crystal; symmetry; method; result
Ag₂SO₂; P2₁3; r2SCAN; net magnetic moment 0.00 μB/formula unit
AlSi₃C₃N; Pm; SCAN; net moment per formula unit 0.00 μB